DFT results

r2SCAN+rVV10 gives α-NaFeO2-type KBiS2 a phonon free energy at 50 K of 26 meV/atom, a phonon free energy at 100 K of 21 meV/atom, a phonon free energy at 200 K of -2 meV/atom, a phonon free energy at 298 K of -36 meV/atom, a phonon free energy at 600 K of -185 meV/atom and a phonon free energy at 1000 K of -441 meV/atom.